Within r2SCAN, NbRuAs (P-62m) is found to have a magnitude of the Ru quadrupole coupling constant of 42.9 MHz and a Ru NQR frequency ν$_{NQR}$ (highest line) of 12.8 MHz.
Within r2SCAN, a magnesium-on-silicon substitution adjacent to an oxygen-on-nitrogen substitution in β-trisilicon tetranitride is found to have an E(0/-1) - E$_{VBM}$ of 0.27 eV.
Within r2SCAN with HSE06 band edges, S on Si's site in Cu2SiS3 (Cmc21) (in the growth that favours it most) is found to have a defect formation energy at the valence band maximum (q = -2) of 6.42 eV.
Within r2SCAN+U, chromium(III) tantalate (CrTaO$_4$) (C2/m, no. 12) is found to have an electron effective mass of 1.40 m_0.
Within Boltzmann equation in r2SCAN+rVV10, PtSiS (Pbca, no. 61) is found to have a relative coherence contribution to the lattice thermal conductivity at 300 K (BTE, r2SCAN) of 0.00 %, a ratio of κ$_L$ in the most conductive direction to that in the least conductive at 300 K (Boltzmann transport, r²SCAN) of 2.01, a worst-direction phonon thermal conductivity k$_{ph}$ at 300 K (Boltzmann transport, r2SCAN) of 20.74 W m⁻¹ K⁻¹, a mean phonon Γ/ω at 300 K (r2SCAN BTE) of 0.30 % and a direction-averaged lattice thermal conductivity κ$_L$ at 300 K from dispersion-corrected r2SCAN of 32.8 W m⁻¹ K⁻¹.
Within r2SCAN, NiCuAu$_2$ (Cmmm, no. 65) is found to have a logarithmic volume derivative of the magnetic moment of 7.60 and a K of 167 GPa.
Within r2SCAN, Gd$_3$CoAlS$_7$ (P6$_3$, no. 173) is found to have a magnetization of 0.47 T.
Within r2SCAN-L, Ba4BiAsO8 (Cmmm) (+1.5% uniaxial strain along [100], other dimensions held) is found to have a computed VBM–CBM gap of 1.58 eV.
K$_3$Au$_7$ (Cmmm, no. 65) was studied in r2SCAN, harmonic, where its lowest zone-center optical phonon frequency from r2SCAN (imaginary modes shown as negative) equals 34 1/cm, its frequency of the top phonon branch at Γ at the r2SCAN level, ignoring LO-TO splitting equals 199 1/cm, its min. cell-doubling phonon freq. (r2SCAN, imaginary as negative) equals 8 1/cm, its most negative vibrational frequency with the r2SCAN meta-GGA (0 if all frequencies are real) equals 0 1/cm, its highest r2SCAN phonon frequency equals 213 1/cm and its average phonon frequency (r2SCAN) equals 88 1/cm.
LiMgAs (F-43m) was studied in GLLB-SC, where its computed VBM–CBM gap equals 2.62 eV.
The (100) surface of Nb8Fe (Fmmm) was studied in r2SCAN+rVV10, where its surface energy equals 2.53 J/m^2.
Within PBEsol+SOC, CoAg$_2$Al$_2$ (I4mm, no. 107) is found to have a DOS near E$_F$ (about ±0.4 eV) of 0.523 states/eV per atom, a highest spin magnetic moment among all atomic sites of 0.553 Bohr magnetons and a largest orbital moment magnitude on any atom of 0.025 Bohr magnetons.